{"compound": "rhombohedral Al3InPSb3", "space_group": "R3m, #160", "method": "LDA", "directionally averaged hole effective mass (harmonic mean) [mₑ]": 0.157}
{"compound": "rhombohedral FeF3·9H2O", "space_group": "R3, #146", "method": "r²SCAN+U+rVV10", "effective density of states in the valence band at room temperature [per cm³]": 6.3e+20, "splitting between the top valence band and the next same-spin band [eV]": 0.00, "E_VBM − E_VBM(opposite spin) [eV]": 0.34}
{"compound": "trigonal C2HfNNb2", "space_group": "P3m1, #156", "method": "PBEsol", "frequency of the lowest Γ-point optical mode (negative values denote imaginary frequencies) [cm⁻¹]": 117.4}
{"compound": "cubic Ag2InTa", "space_group": "F-43m, #216", "method": "PBEsol", "frequency of the lowest Γ-point optical mode (negative values denote imaginary frequencies) [cm⁻¹]": 103.6, "electron mean free path at room temperature [nm]": 5.729}
{"compound": "rhombohedral O12Tl6U", "space_group": "R-3, #148", "method": "r2SCAN", "energy separation between the two highest valence bands [eV]": 0.04}
{"compound": "tetragonal CdCu4S8Sn2Zn", "space_group": "P-42m, #111", "system": "holes", "method": "HSE06 + spin-orbit coupling", "600 K Seebeck coefficient when doped to 1e+18 carriers per cubic centimeter [μV/K]": 680, "600 K Seebeck coefficient when doped to 1e+19 carriers per cubic centimeter [μV/K]": 481, "600 K Seebeck coefficient when doped to 1e+20 carriers per cubic centimeter [μV/K]": 285, "600 K Seebeck coefficient when doped to 1e+21 carriers per cubic centimeter [μV/K]": 109}
{"compound": "orthorhombic Nb5SbTa6", "space_group": "Immm, #71", "method": "r2SCAN", "CIE L*": 77, "redness (a*)": 2, "color parameter b*": 2, "C*ab": 3}
{"compound": "PdPt4Cu", "space_group": "P4/mmm", "method": "r2SCAN", "elastic stiffness constant C11 [GPa]": 368, "elastic stiffness constant C12 [GPa]": 160, "elastic stiffness constant C13 [GPa]": 200, "elastic stiffness constant C33 [GPa]": 272, "elastic stiffness constant C44 [GPa]": 78.3, "elastic stiffness constant C66 [GPa]": 40.1}
{"compound": "tetragonal CsO4OsRb", "space_group": "I-4, #82", "method": "r²SCAN+D3(BJ)-ATM", "electron effective mass [mₑ]": 3.29}
{"compound": "orthorhombic Au2S4SnSr", "space_group": "I222, #23", "method": "r²SCAN+rVV10", "remark": "without LO-TO splitting", "highest-frequency Γ mode without LO–TO splitting [cm⁻¹]": 347}
{"compound": "orthorhombic Gd3O16V4Y", "space_group": "C222, #21", "system": "155Gd Mössbauer spectrum", "method": "r2SCAN", "mean isomer shift δ with respect to a source in SmPd3 [mm/s]": 0.60}
{"compound": "monoclinic MgPd5", "space_group": "C2/m, #12", "method": "r2SCAN", "average Bader charge of Mg [e]": 1.62, "average Bader charge of Pd [e]": -0.32}
{"compound": "monoclinic As3Be2Ge2P(11-1)", "space_group": "C2, #5", "system": "GeAs-terminated, with BeAs beneath, from the bulk band edges", "method": "r2SCAN", "VBM depth below vacuum [eV]": 5.28}
{"compound": "thortveitite-type O7Sc2Si2", "system": "magnesium incorporated on the scandium sublattice", "method": "r²SCAN with HSE06 band edges", "remark": "further charges may be stable", "unpaired electron count at charge 0": 1, "unpaired electron count at charge -1": 0.00}
{"compound": "Rh3Zn5", "space_group": "Cmmm", "method": "r2SCAN", "bare plasma frequency ωpl [eV]": 4.08, "rms Fermi velocity ⟨v_F²⟩^(1/2) [×10⁵ m/s]": 5.86, "resistivity–mean free path product (ρλ) [×10⁻¹⁶ Ω m²]": 20.1, "ωp,min [eV]": 3.54, "largest intraband plasma frequency [eV]": 4.81, "resistivity–mean free path product along the best axis [×10⁻¹⁶ Ω m²]": 16.2}
{"compound": "hexagonal Bi3Sn3Zr10", "space_group": "P-62m, #189", "method": "r2SCAN", "number of 6s electrons per bismuth atom in filled states": 1.5, "Bi 6s-band center vs. EF (occupied states) [eV]": -12.15, "number of 6p electrons per bismuth atom in filled states": 3.5, "Bi 6p-band center vs. EF (occupied states) [eV]": -3.82}
{"compound": "tetragonal BaMoO4", "system": "nitrogen incorporated on the oxygen sublattice", "method": "r²SCAN with HSE06 band edges", "triple donor level (+3/+2) above Ev [eV]": 1.17, "triple donor level (+3/+2) below Ec [eV]": 4.41, "acceptor level (0/−1) above Ev [eV]": 2.55, "acceptor level (0/−1) below Ec [eV]": 3.03}
{"compound": "BaRhIn5", "space_group": "P4/mmm", "method": "r2SCAN", "elastic stiffness constant C11 [GPa]": 105, "elastic stiffness constant C12 [GPa]": 31.1, "elastic stiffness constant C13 [GPa]": 30.6, "elastic stiffness constant C33 [GPa]": 92.0, "elastic stiffness constant C44 [GPa]": 32.8, "elastic stiffness constant C66 [GPa]": 34.5}
{"compound": "Zr2O(AsO4)2", "space_group": "C2/m", "method": "r2SCAN", "highest polar longitudinal optical phonon frequency [cm⁻¹]": 1018}
{"compound": "monoclinic CuLi2S2Se2V", "space_group": "P2, #3", "system": "temperature: 300", "method": "r2SCAN", "κL along the highest-κ direction at room temperature (r2SCAN, BTE) [W/mK]": 6.91, "isotropic average of the lattice thermal conductivity tensor at room temperature without isotopic disorder (phonon Boltzmann equation, r2SCAN meta-GGA) [W/mK]": 3.85, "Γ_4ph/Γ_total of heat-carrying phonons at room temperature (r2SCAN, BTE) [%]": 23.8, "phonon mean-free-path at a normalised accumulated thermal conductivity of 0.5 at room temperature (Peierls–Boltzmann equation, r²SCAN) [nm]": 58.3, "a-axis lattice thermal conductivity at room temperature (r2SCAN, phonon BTE) [W/mK]": 2.22, "phonon thermal conductivity along b at room temperature from r²SCAN Boltzmann transport calculations [W/mK]": 2.29}
{"compound": "Bi4S3Se3", "space_group": "Pmc21", "system": "(110) surface, 7.8 Å film", "method": "BEEF-vdW", "remark": "doubtful: it includes the strain energy of another functional's geometry", "specific surface energy [J/m²]": 0.35}
{"compound": "orthorhombic Tl2MnF5·H2O(010)", "space_group": "Cmcm, #63", "system": "O-terminated, with 2 H, 2 F, 2 Tl and Mn2F6 beneath", "method": "r²SCAN+U+rVV10", "occupied surface-state energy relative to the VBM [eV]": 0.14, "directionally averaged tensile surface stress [N/m]": 0.1}
{"compound": "rhombohedral Ba2CaO6Si2", "space_group": "R-3m, #166", "method": "HSE06", "calculated smallest direct gap [eV]": 5.18, "calculated band gap in the presence of spin-orbit coupling [eV]": 4.53}
{"compound": "I41/amd Sn(110) on top of I4/mmm ZrAl3(001)", "method": "r²SCAN+rVV10", "interfacial work of separation [J/m²]": 1.92, "minimum interfacial distance [angstrom]": 2.95, "CPD [eV]": 0.292}